Calculated properties

melilite-type Ba$_{2}$Ge$_{2}$O$_{7}$Zn, Li dopant on a Zn site (LiZn) by r²SCAN with HSE06 band edges -> unpaired electrons (charge +1) 0.00, unpaired electrons (charge 0) 1, unpaired electrons (charge -1) 0.00
BaZrF6 in Cmme, F vacancy, site 16o at 0.19 0.13 0.75 by r²SCAN with HSE06 band edges -> unpaired electrons (charge +1) 0.00, unpaired electrons (charge 0) 1
MgO in Fm$\bar{3}$m, Ni interstitial defect (Ni$_{i}$) by r²SCAN with HSE06 band edges (remark: further charges may be stable) -> unpaired electrons (charge +2) 2, unpaired electrons (charge +1) 1, unpaired electrons (charge 0) 0.00
O$_{5}$V$_{2}$ in Cc, Mo dopant on a vanadium site (Mo$_{V}$), site 4a at 0.2 0.27 0.71 by r²SCAN with HSE06 band edges (remark: further charges may be stable) -> unpaired electrons (charge +1) 0.00, unpaired electrons (charge 0) 1
α-Ge$_{3}$N$_{4}$, Ni dopant on a Ge site (NiGe), site 6c at 0.08 0.51 0 by r²SCAN with HSE06 band edges (remark: further charges may be stable) -> unpaired electrons (charge +1) 1, unpaired electrons (charge 0) 2, unpaired electrons (charge -1) 3, unpaired electrons (charge -2) 2
Ga$_{2}$P$_{4}$Sr$_{3}$ in C2/c, Ga interstitial (Ga$_{i}$) by r²SCAN with HSE06 band edges (remark: further charges may be stable) -> unpaired electrons (charge +3) 0.00, unpaired electrons (charge +1) 0.00, unpaired electrons (charge 0) 1
S$_{2}$Sn in Fd$\bar{3}$m, vacancy on the Sn sublattice (VSn) by r²SCAN with HSE06 band edges -> unpaired electrons (charge +4) 0.00, unpaired electrons (charge +2) 0.00, unpaired electrons (charge +1) 1, unpaired electrons (charge 0) 0.00, unpaired electrons (charge -2) 0.00, unpaired electrons (charge -4) 0.00
In$_{3}$O$_{4}$P in P6$_{3}$, In interstitial (In$_{i}$) by r²SCAN with HSE06 band edges -> unpaired electrons (charge +1) 0.00, unpaired electrons (charge 0) 1
Cs$_{2}$F$_{6}$Hf in P$\bar{3}$m1, Sc dopant on a Hf site (ScHf) by r²SCAN with HSE06 band edges (remark: further charges may be stable) -> unpaired electrons (charge 0) 1, unpaired electrons (charge -1) 0.00
α-As$_{2}$Se$_{3}$, Co interstitial defect (Co$_{i}$) by r²SCAN+rVV10 with HSE06 band edges -> unpaired electrons (charge +1) 2, unpaired electrons (charge -1) 0.00
Ag$_{2}$MgSe$_{4}$Sn in I$\bar{4}$, vacancy on the Sn sublattice (VSn) by r²SCAN+rVV10 with HSE06 band edges (remark: further charges may be stable) -> unpaired electrons (charge +2) 0.00, unpaired electrons (charge +1) 1, unpaired electrons (charge -1) 1
AlGa$_{3}$N$_{4}$ in P$\bar{4}$3m, Mg dopant on an Al site (MgAl) by r²SCAN with HSE06 band edges (remark: further charges may be stable) -> unpaired electrons (charge 0) 1, unpaired electrons (charge -1) 0.00
FLaSe in P6$_{3}$/mmc, S dopant on a F site (SF) by r²SCAN with HSE06 band edges -> unpaired electrons (charge +3) 0.00, unpaired electrons (charge +2) 1, unpaired electrons (charge +1) 0.00, unpaired electrons (charge -1) 0.00
CuPN2 in I-42d, Cu vacancy by r²SCAN with HSE06 band edges (remark: further charges may be stable) -> unpaired electrons (charge 0) 1, unpaired electrons (charge -1) 0.00
Y2ZnS4 in Pnma, Zn vacancy by r²SCAN with HSE06 band edges -> unpaired electrons (charge +4) 0.00, unpaired electrons (charge +3) 1, unpaired electrons (charge +2) 0.00, unpaired electrons (charge -1) 1, unpaired electrons (charge -2) 0.00
Li$_{5}$O$_{6}$Re in C2/m, vanadium dopant on a Li site, site 4g at 0 0.32 0 by r²SCAN with HSE06 band edges (remark: further charges may be stable) -> unpaired electrons (charge +4) 0.00, unpaired electrons (charge +3) 1, unpaired electrons (charge +2) 2, unpaired electrons (charge +1) 3